Crystal, Symmetry, Functional, Remark, Result
iron titanium sulfide Fe3TiS4, "P-43m, No. 215", r2SCAN meta-GGA, -, total magnetic moment per formula unit 10.0 μB
intermetallic YZrPd6, "P4/mmm, No. 123", r2SCAN meta-GGA, -, total magnetic moment 0.00 μB per formula unit
copper tin antimonide CuSn2Sb3, "R3m, No. 160", r2SCAN+rVV10, -, magnetic moment 0.00 μB per formula unit
YCuSi, P63/mmc, DFT (PBEsol), -, magnetic moment per formula unit 0.00 μB
intermetallic La6CoIn2, "C2/m, No. 12", r2SCAN meta-GGA, -, total magnetic moment 0.00 μB/formula unit
VCuO2, P63/mmc, AM05, -, net magnetic moment 0.27 μB per formula unit
scandium aluminum nitride ScAlN2, "I41/amd, No. 141", HSEsol, -, magnetic moment per formula unit 0.00 μB
magnesium boride Mg3B4, "Immm, No. 71", r2SCAN meta-GGA, -, net magnetic moment 0.00 μB per formula unit
Eu2H2ICl, "P4mm, No. 99", r2SCAN meta-GGA, -, magnetic moment 14.00 μB/formula unit
LiSn2As3O12, "Cmm2, No. 35", r2SCAN+rVV10, -, magnetic moment 0.00 μB/formula unit
PbIBr, P21/m, r2SCAN+rVV10, -, magnetic moment 0.00 μB per formula unit
barium monoferrite (BaFe2S4), -, r2SCAN meta-GGA, -, total magnetic moment per formula unit 0.00 μB
intermetallic Ti2NiIn, "P4/mmm, No. 123", r2SCAN meta-GGA, -, total magnetic moment per formula unit 0.00 μ_B
Mn2RuC6N6, P-31m, r2SCANh, not the ground state, total spin moment 10.00 μB/formula unit
intermetallic ScTi4Cu8Zn3, "Pm-3m, No. 221", DFT (PBEsol), -, net moment 0.00 μB/formula unit
niobium rhodium arsenide Nb3Rh2As2, "I4/mmm, No. 139", r2SCAN+rVV10, -, magnetic moment 0.00 μB per formula unit